First-principles data

Task: estimate the r²SCAN+rVV10 result for C15H8Co2MoO8 (P-1).
Answer: avg. Bader charge (Co) 0.56 e, avg. Bader charge (Mo) 1.38 e, avg. Bader charge (H) 0.09 e, avg. Bader charge (C) 0.43 e and avg. Bader charge (O) -1.20 e

Task: estimate the r2SCAN meta-GGA result for Sn2Ga5In2 (C2/m).
Answer: avg. Bader charge (In) 0.21 e, avg. Bader charge (Ga) -0.10 e and avg. Bader charge (Sn) 0.03 e

Q: What does r2SCAN meta-GGA give for La3Mg3AuTl2 (P-62m)?
A: The avg. Bader charge (La) is 1.35 e, the avg. Bader charge (Mg) is 1.23 e, the avg. Bader charge (Au) is -3.19 e and the avg. Bader charge (Tl) is -2.27 e.

Q: What does r2SCAN meta-GGA give for CaGeSi (C2/m)?
A: The avg. Bader charge (Ca) is 1.37 e, the avg. Bader charge (Ge) is -0.79 e and the avg. Bader charge (Si) is -0.58 e.

Q: What does r²SCAN+rVV10 give for OsOCl3 (P4_2/mnm)?
A: The avg. Bader charge (Os) is 1.95 e, the avg. Bader charge (O) is -0.90 e and the avg. Bader charge (Cl) is -0.35 e.

Q: What does r2SCAN meta-GGA give for Zr2HfSrN4 (R3m)?
A: The avg. Bader charge (Sr) is 1.33 e, the avg. Bader charge (Hf) is 2.26 e, the avg. Bader charge (Zr) is 2.07 e and the avg. Bader charge (N) is -1.93 e.

Task: estimate the r2SCAN meta-GGA result for Sn2PdMg2 (C2/m).
Answer: avg. Bader charge (Mg) 1.53 e, avg. Bader charge (Pd) -1.81 e and avg. Bader charge (Sn) -0.63 e

Task: estimate the r2SCAN meta-GGA result for CaRh2In (P4/mmm).
Answer: avg. Bader charge (Ca) 1.26 e, avg. Bader charge (Rh) -0.84 e and avg. Bader charge (In) 0.43 e

Q: What does r²SCAN+rVV10 give for YLaSb (I4/mmm)?
A: The avg. Bader charge (La) is 1.21 e, the avg. Bader charge (Y) is 0.83 e and the avg. Bader charge (Sb) is -2.04 e.

Task: estimate the r²SCAN+rVV10 result for IrSI (Pmmn).
Answer: avg. Bader charge (Ir) 0.46 e, avg. Bader charge (S) -0.33 e and avg. Bader charge (I) -0.13 e

Task: estimate the r2SCAN meta-GGA result for TlPdZrLi (F-43m).
Answer: avg. Bader charge (Li) 0.84 e, avg. Bader charge (Zr) 1.42 e, avg. Bader charge (Pd) -1.40 e and avg. Bader charge (Tl) -0.86 e

Q: What does r2SCAN meta-GGA give for Ga2CuPt4Cr (P4/mmm)?
A: The avg. Bader charge (Cr) is 1.04 e, the avg. Bader charge (Pt) is -0.75 e, the avg. Bader charge (Cu) is 0.34 e and the avg. Bader charge (Ga) is 0.80 e.